Computed values

Task: estimate the r²SCAN+rVV10 result for cubic TbHg(100)/tetragonal BaTe$_{2}$(101) (remark: this method failed a lab check: work of separation).
Answer: work of separation 2.58 J/m²

Q: What does r²SCAN+rVV10 give for orthorhombic LaRh(010)/chalcopyrite MgGeP$_{2}$(110) (remark: this method failed a lab check: work of separation)?
A: The work of separation is 1.63 J/m².